Calculated properties

With r2SCAN+rVV10 with HSE06 band edges, we obtain for a Te-on-Ge antisite in Sc2GeTe4 (C2/m) (in the growth that favours it most) (remark: further charges may be stable) a defect formation energy ΔHD,q (q = +2, EF = EV) of 0.66 eV, a defect formation energy ΔHD,q (q = +1, EF = EV) of 1.08 eV, a defect formation energy ΔHD,q (q = 0, EF = EV) of 1.39 eV, a defect formation energy ΔHD,q (q = -1, EF = EV) of 1.98 eV and a defect formation energy ΔHD,q (q = -2, EF = EV) of 2.48 eV.
Calculations on ordered W0.5Mo0.5Cr (Fm-3m) with r²SCAN yield an unscreened intraband plasma energy of 5.84 eV, an energy of the lowest plasmon mode of 11.59 eV, a solar absorptance of an opaque sample of 37 %, a fraction of daylight transmitted by a 10-nm-thick film of 12 % and a mean interband ε″ (800–2500 nm) of 39.
Calculations on Na2ZnTi3O8 (R3m) with r²SCAN yield a volume per atom of 12.3 Å³ per atom.
Calculations on Sr6SnSiO2 (Fm-3m) with GGA-PBEsol yield a volume per atom of 25.6 Å³ per atom.
With HSE, we obtain for SrYAuTeSe2 (Cmcm) a theoretical band gap of 1.57 eV.
With r²SCAN, we obtain for SrPd2Si2 (I4/mmm) (remark: without LO-TO splitting) a highest optical phonon frequency at Γ of 293 cm⁻¹.
Calculations on Hg4Te2SeS (I-42m) with r2SCAN + SOC (remark: The undoped crystal's own electrons and holes change the coefficient by 10 μV/K or more up to 10¹⁹ per cm³ at 300 K, up to 10²⁰ at 600 K and up to 10²⁰ at 900 K, and the second set's often at heavier doping and lower temperature too. Those values, of which some even have their sign reversed, hang on the gap, and on giving electrons and holes the same relaxation time. r2SCAN usually makes a gap too narrow. HSE06 gives these bands no gap) yield an undoped conductivity σ divided by scattering time τ at 300 K of 0.66 ×10¹⁸ per Ω m s, an undoped conductivity σ divided by scattering time τ at 600 K of 2.0 ×10¹⁸ per Ω m s and an undoped conductivity σ divided by scattering time τ at 900 K of 3.7 ×10¹⁸ per Ω m s.
With HSE, we obtain for Ta2Nb2AsP3 (Pmm2) a volume per atom of 16.0 Å³ per atom.
Calculations on CoCu14In (Amm2) with r²SCAN yield a DOS at the Fermi level of 0.31 per eV per atom.
With r2SCAN0, we obtain for SbGaO2Se (P4mm) (+0.75% biaxial strain in the (001) plane) a theoretical band gap of 2.36 eV.
Calculations on ErCuIn (P-62m) with r²SCAN yield a volume per atom of 20.3 Å³ per atom.
Calculations on Fe3GaAl2 (P4/mmm) (-3.6% biaxial strain in the (001) plane, other dimensions held) with PBEsol+SOC yield a mean density of states in a window of roughly ±0.2 eV centred on EF of 1.026 states/eV per atom, a maximum site-projected spin moment of 0.707 μB and a largest orbital moment magnitude on any atom of 0.035 μB.
With r²SCAN, we obtain for Bi6TiV2O16 (C2) a shear modulus of 31.5 GPa, an elastic modulus of 80.3 GPa, a Poisson ratio of 0.27, a density of 7.58 g cm⁻³, a bulk modulus under hydrostatic loading of 56.8 GPa and a universal elastic anisotropy index of 1.4.
With r²SCAN, we obtain for MgZr6Zn5 (Immm) a DOS at the Fermi level of 0.22 per eV per atom.
Calculations on Cu2ZnB2O6 (P21/c) with r²SCAN yield a single-crystal elastic constant C11 of 82.7 GPa, a single-crystal elastic constant C12 of 54.1 GPa, a single-crystal elastic constant C13 of 88.9 GPa, a single-crystal elastic constant C22 of 243 GPa, a single-crystal elastic constant C23 of 119 GPa and a single-crystal elastic constant C33 of 232 GPa.
Calculations on C7H8Cl3N (P21/c) with r2SCAN + SOC yield a valence-band spin splitting of 0.00 meV, a valence-band spin-splitting coefficient α of 0.00 eV Å, a conduction-electron spin splitting of 0.00 meV and a spin-splitting parameter α of the conduction band of 0.00 eV Å.
Calculations on MgNiCuZn (F-43m) (at 10 GPa) with PET-OMat-S (machine-learned potential) yield a volume per atom of 12.4 Å³ per atom.
Calculations on In2Al2NAs3 (P3m1) (on the lattice of In2Ga2NAs3) with GGA-PBEsol yield a mean density of states in a window of roughly ±0.2 eV centred on EF of 0.114 states/eV per atom.
Calculations on HoRh3C (Pm-3m) with r²SCAN (remark: metallic, and in good metals electrons carry most of the heat) yield a bulk-to-shear modulus ratio of 2.57, a compressional wave velocity of 5.39 km/s, a transverse acoustic velocity of 2.73 km/s, a Debye velocity of 3.06 km/s, a Debye temperature TD of 377 K and a theoretical minimum κL of 1.0 W/(m K).
With r2SCAN + SOC, we obtain for La3Ni8Rh (R-3m) a spin magnetization μ₀M of 0.11 T.
With SCAN, we obtain for MoPt4 (I4/m) (remark: doubtful: it includes the strain energy of another functional's geometry) an E_f of -0.34 eV atom⁻¹.
Calculations on Na6Si2O7 (P2/c) (+2% biaxial strain in the (001) plane) with PET-MAD-S 1.6 (machine-learned potential) yield a volume per atom of 13.0 Å³ per atom.
With r2SCAN+rVV10 with HSE06 band edges, we obtain for a Te self-interstitial in BiTeI (P21/m) (remark: further charges may be stable) a charge-state transition level (+4/+3) referenced to the VBM of 0.29 eV, a charge-state transition level (+4/+3) under the CBM of 1.44 eV, a charge-state transition level (+3/+2) referenced to the VBM of 0.33 eV, a charge-state transition level (+3/+2) under the CBM of 1.40 eV, a charge-state transition level (+2/+1) referenced to the VBM of 0.47 eV and a charge-state transition level (+2/+1) under the CBM of 1.26 eV.
With r²SCAN, we obtain for Cd2Hg2ZnTe5 (I-4m2) a directionally averaged hole effective mass (harmonic mean) of 0.112 m_e.